Simulation summary

At the MACE-MPA-0 (machine-learned potential) level, InAlO3 (R32, No. 155) shows a unit cell volume (hexagonal axes, Z = 6) of 325.4 Å³. According to PBEsol, CsInSe (Cmcm, No. 63) has a unit cell volume (12 atoms) of 437.9 Å³ and a volume per atom of 36.49 Å³. At the r²SCAN+rVV10 level, RbTlS4 (P1, No. 1) shows a unit cell volume (Z = 1) of 170.6 Å³. According to PBEsol, Fe3NiSi (P213, No. 198) has a unit cell volume of 217.5 Å³ and a number of atoms in the cell of 20.